Computed values

compound & space group & theory & result \\
\hline
HfSiS & P4/nmm & MACE-MPA-0 (machine-learned potential) & unit cell volume (6 atoms) 99.29 Å³ \\
NbMoO$_5$ & P4/nmm & MS0 & unit cell volume (14 atoms) 198.2 Å³ \\
rubidium ferrite (RbFeO$_2$) & P4$_1$2$_1$2 & r²SCAN+U & unit cell volume (16 atoms) 277.3 Å³ \\
LaAuAlSi₂ & I4mm, #107 & rVV10 & unit cell volume 205.3 Å³; number of atoms in the cell 10 \\
Ti3Al & I4/mmm & LDA & unit cell volume 125.2 Å³; number of formula units Z 2 \\
Hg$_2$CdS$_3$ & Cc & r²SCAN+rVV10 & unit cell volume 609.8 Å³; number of formula units Z 4 \\
TiLuAl$_2$O$_6$ & P4/mmm & SevenNet-0 (machine-learned potential) & unit cell volume 96.24 Å³; number of formula units Z 1; volume per atom 9.624 Å³ \\
pyrochlore lanthanum zirconate & - & CHGNet 0.3.0 (machine-learned potential) & unit cell volume 1294 Å³; number of formula units Z 8; volume per atom 14.70 Å³ \\
lead tetrachloride (PbCl$_4$) & I$\bar{4}$2m & PET-OMat-S+D3(BJ) (machine-learned potential) & unit cell volume 313.8 Å³; number of atoms in the cell 10 \\
HfZr$_5$Al$_3$N$_3$ & Cm & r²SCAN+rVV10+SOC & unit cell volume (24 atoms) 388.6 Å³ \\
ScGa$_5$N$_6$ & P3m1 & r2SCAN & unit cell volume 145.5 Å³; number of atoms in the cell 12; volume per atom 12.12 Å³ \\
MgCu$_2$ZnGe$_2$ & P4/nmm & r2SCAN & unit cell volume 186.8 Å³; number of formula units Z 2; volume per atom 15.57 Å³ \\